| formula | symmetry | system | functional | magnetic ions' share of the states at the poorer edge of the gap by DMFT, taken as 0 if there is no gap or a wide band sets it [%] | electronic heat capacity coefficient by DMFT [mJ/(mol K²)] |
|---|---|---|---|---|---|
| tetragonal V₉Cr₃Ni₄ | P4̄2m | double counting: fixed, bands: pbesol, kelvin: 600 | PBEsol+DMFT at 600 K with a fixed double counting | 0.00 | 126 |